Simulation summary

ordered Mg₀.₇₅Cd₀.₂₅O [Pmmm], +1.5% strain along the [100] axis, no transverse cell relaxation / r2SCAN+D3(BJ) / lowest zone-centre optic mode frequency (negative when imaginary): 119.6 cm⁻¹ / relative permittivity ε_r (electronic contribution, averaged over directions): 3.573 / isotropically averaged refractive index n(λ → ∞): 1.890
VW₂ [C2/m] / DFT (r2SCAN) / lowest zone-centre optic mode frequency (negative when imaginary): 151.7 cm⁻¹
alpha-V2O5 [Pmmn] / hybrid DFT (HSE06) (remark: doubtful: it relaxed to a cell whose proportions differ from the given one's by over 8%) / lowest zone-centre optic mode frequency (negative when imaginary): 55.17 cm⁻¹
LuInNb₂O₈ [Cm] / hybrid DFT (HSE06) / lowest zone-centre optic mode frequency (negative when imaginary): 62.12 cm⁻¹